{"compound": "EuPt", "space_group": "Cmcm", "method": "GGA-PBEsol", "remark": "another spin order may be lower", "magnetic moment per formula unit [μB]": 6.81}
{"compound": "Pd3YB", "space_group": "Pm-3m", "method": "r²SCAN", "magnetic moment [μB per formula unit]": 0.00}
{"compound": "Al3Co2ReGe2", "space_group": "P-1", "method": "r²SCAN", "total spin moment [μB/formula unit]": 0.81}
{"compound": "1T-FeI2", "method": "r2SCAN+rVV10", "remark": "the magnetic order is undecided", "total spin moment [μB/formula unit]": 0.00}
{"compound": "cattierite (CoS2)", "method": "GGA-PBEsol", "magnetic moment per formula unit [μB]": 0.84}
{"compound": "Rb2NpW3O12", "space_group": "R-3m", "method": "r²SCAN", "magnetic moment [μB per formula unit]": 0.00}
{"compound": "GaZr4Si7", "space_group": "Imm2", "method": "r²SCAN", "net moment [μB/formula unit]": 0.00}
{"compound": "Ni2Sr2GeN", "space_group": "Immm", "method": "GGA-PBEsol", "remark": "the magnetic order is undecided", "magnetic moment [μB/formula unit]": 0.41}
{"compound": "ReMo11Al8N24", "space_group": "Amm2", "method": "GGA-PBEsol", "total magnetic moment [μB/formula unit]": 0.00}
{"compound": "PuLi2Cs3Br8", "space_group": "P-3m1", "method": "r2SCAN+U", "total spin moment [μB/formula unit]": 5.00}
{"compound": "MgGeP2", "space_group": "P41212", "method": "r2SCAN+rVV10", "magnetic moment [μB/formula unit]": 0.00}
{"compound": "BeK4As2", "space_group": "R-3m", "method": "r²SCAN", "net moment [μB per formula unit]": 0.00}
{"compound": "Bi4Au3La3", "space_group": "I-43d", "method": "r²SCAN", "total magnetic moment [μB per formula unit]": 0.00}
{"compound": "GdK3Br6", "space_group": "C2", "method": "r2SCAN+rVV10", "remark": "the magnetic order is undecided", "total spin moment per formula unit [μB]": 7.0}
{"compound": "Heusler Ni2MnSb", "space_group": "Fm-3m", "method": "r2SCAN+SOC", "net magnetic moment [μB/formula unit]": 4.31}
{"compound": "CsLi3Ba4Sb3", "space_group": "P-6m2", "method": "r2SCAN+rVV10", "remark": "the magnetic order is undecided", "net magnetic moment per formula unit [μB]": 1.53}